Simulation summary

crystal & functional & remark & result \\
\hline
orthorhombic Sr₃GeO (100) grown on monoclinic As₂S₃ (010) & r2SCAN+rVV10 & - & work per unit area to separate the interface into two free surfaces 1.28 J m-2; smallest cross-interface atomic separation 2.38 Å \\
bixbyite Dy₂O₃ (110) grown on cubic CdF₂ (110) & r2SCAN+rVV10 & - & work per unit area to separate the interface into two free surfaces 2.30 J m-2; smallest cross-interface atomic separation 2.15 Å; interfacial dipole -0.69 eV \\
In(101) on MoN(10−10) (δ-MoN structure) & r2SCAN+rVV10 & - & reversible work per unit area to separate the interface into two free surfaces 1.17 J m-2; effective work of adhesion min(W_sep, 2γ_metal) 1.03 J m-2; wetting angle 0 °; interface spacing 2.12 Å \\
cubic HfPdSn (110) grown on t-ZrO₂ (100) & r2SCAN+rVV10 & - & work per unit area to separate the interface into two free surfaces 1.95 J m-2; smallest cross-interface atomic separation 1.95 Å; interfacial dipole 1.62 eV \\
tetragonal WO₃ (001) grown on tetragonal Ba₃SiO₅ (001) & r2SCAN+rVV10 & - & work per unit area to separate the interface into two free surfaces 0.69 J m-2; smallest cross-interface atomic separation 2.78 Å \\
Fm-3m PbSe(100) on Pbam PbZrO3(001) & r2SCAN+rVV10 & - & work per unit area to separate the interface into two free surfaces 1.15 J m-2; smallest cross-interface atomic separation 2.62 Å; interfacial dipole 0.530 eV \\
hexagonal ZnO (101̄0) grown on orthorhombic BeSiN₂ (010) & r2SCAN+rVV10 & - & work per unit area to separate the interface into two free surfaces 2.41 J m-2; smallest cross-interface atomic separation 1.71 Å; interfacial dipole -0.830 eV \\
P63mc CdS(11-20) on R-3c AlF3(01-12) & r2SCAN+rVV10 & - & work per unit area to separate the interface into two free surfaces 0.95 J m-2; smallest cross-interface atomic separation 2.26 Å; interfacial dipole -2.09 eV \\
I-43d Bi4Si3O12(110) on F-43m BeSe(110) & r2SCAN+rVV10 & - & work per unit area to separate the interface into two free surfaces 0.78 J m-2; smallest cross-interface atomic separation 1.48 Å; interfacial dipole -1.38 eV \\
trigonal MgO₂H₂ (0001) grown on trigonal SrMg₂Bi₂ (0001), fit 2 & r2SCAN+rVV10 & - & work per unit area to separate the interface into two free surfaces 0.503 J m-2; smallest cross-interface atomic separation 2.07 Å; interfacial dipole -2.56 eV \\
tetragonal AlGaAs₂ (100) [zincblende (110)] grown on orthorhombic SiSe₂ (010) & r2SCAN+rVV10 & - & work per unit area to separate the interface into two free surfaces 0.16 J m-2; smallest cross-interface atomic separation 3.55 Å; interfacial dipole 0.14 eV \\
rhombohedral Bi₂GeTe₄ (0001) grown on HfO₂ (010) (Pbca) & r2SCAN+rVV10 & - & work per unit area to separate the interface into two free surfaces 0.395 J m-2; smallest cross-interface atomic separation 2.94 Å; interfacial dipole -0.555 eV \\
tetragonal FeNi (100) grown on cuprite Cu₂O (110) & r2SCAN+rVV10 & this method failed a lab check: work of separation & work per unit area to separate the interface into two free surfaces 2.57 J m-2 \\
P21/m ZrSe3(001) on I-42m Cu2WS4(001) & r2SCAN+rVV10 & - & work per unit area to separate the interface into two free surfaces 0.257 J m-2; smallest cross-interface atomic separation 3.51 Å; interfacial dipole -0.0559 eV \\
tetragonal CdSiAs₂ (101) grown on tetragonal AgGaS₂ (101) & r2SCAN+rVV10 & - & reversible work per unit area to separate the interface into two free surfaces 0.68 J m-2; min. cross-interface atomic distance 2.40 Å; interfacial dipole -1.31 eV \\
cubic Mg₂Si (110) grown on rhombohedral KPrO₂ (101̄4) & r2SCAN+rVV10 & - & work per unit area to separate the interface into two free surfaces 0.844 J m-2; smallest cross-interface atomic separation 1.96 Å; interfacial dipole 2.61 eV \\